DFT results

With an optimally tuned hybrid (PBE-based, with a spin-orbit correction), we obtain for SrGeSe2 [Pmc2_1] a calculated excess of the least direct gap over the band gap, by the optimally tuned hybrid of 0.02 eV.
With an optimally tuned hybrid (PBE-based, with a spin-orbit correction), we obtain for Y3GaO6 (yttrium gallium oxide) [Cmc2_1] a calculated excess of the least direct gap over the band gap, by the optimally tuned hybrid of 0.12 eV.
With an optimally tuned hybrid (PBE-based), we obtain for hexagonal lithium peroxide a calculated excess of the least direct gap over the band gap, by the optimally tuned hybrid of 0.00 eV, a tuned share of exact exchange at short range of 42.7 % and a spread of the Wannier function that it's tuned on of 1.66 Å².